DFT results

| Formula | Symmetry | System | Theory | Result |
|---|---|---|---|---|
| CsCr₂TiO₈ | C2/m | - | r2SCAN+U | field gradient Vzz (Cs) -3.89 ×10²¹ V/m²; field gradient's asymmetry (Cs) 0.23; quadrupole coupling size (Cs) 0.322 MHz; highest NQR line (Cs) 0.069 MHz; field gradient Vzz (Cr) 1.28 ×10²¹ V/m²; field gradient's asymmetry (Cr) 0.53 |
| tetragonal LaOF | - | Co replacing La, in the growth limit that most favours this defect | r2SCAN with HSE06 band edges | formation energy with Fermi level at valence band top (charge -1) 4.32 eV; formation energy with Fermi level at valence band top (charge -2) 8.60 eV; formation energy with Fermi level at valence band top (charge -3) 14.11 eV; formation energy with Fermi level at valence band top (charge -4) 20.10 eV |
| CuCN₂ | R-3m | - | WC | formation energy 0.30 eV per atom |
| CaGd2O4 | Fd-3m | - | r2SCAN | free path beyond which half of the heat is carried at 300 K by the Boltzmann equation in r2SCAN 147.0 nm; share of the heat-carrying phonons' scattering that is by four-phonon collisions at 300 K by the Boltzmann equation in r2SCAN 4.0 % |